compound, space group, system, theory, remark, result, experiment
F6GaLiPd, "P-31c, trigonal", -, PBE, -, calculated band gap 1.5 eV, -
BLiO4Ti, "I-4, tetragonal", -, HSE06, -, calculated band gap 5.7 eV, -
Sr2ScOsO6, I4/m, -, PBE, -, density 6.45 g/cm³; energy above competing phases -50 meV/atom; cohesive energy 5.96 eV/atom; states at Fermi level 0.06 per eV per atom, -
ordered AlAs0.75P0.25, "P-43m, cubic", -, PBEsol, doubtful, mean electronic relative permittivity 9.215; long-wavelength refractive index (mean over directions) 3.036, -
wurtzite Si0.5Ge0.5, -, "(0001) biaxial strain, ε_∥ = -2.4%, ε_⊥ = 0", LDA+SOC, -, calculated band gap 0.2 eV, "Si0.5Ge0.5 (alloy, amorphous): optical gap = 1.45 eV (film, hydrogenated a-Si,Ge:H, about 50 at.% Ge, glow discharge, Tauc plot)"
SrY2Si2, P4mm, -, PET-OMat-S (machine-learned potential), -, lowest optical phonon at the zone centre (negative if imaginary) 36.49 cm⁻¹, -
HTc, "P63/mmc, hexagonal", -, r2SCAN, -, volume 8 Å³/atom, -
BC3Ta3V, "Cmcm, orthorhombic", -, PBEsol, -, magnetic moment 0.0 μB/atom, -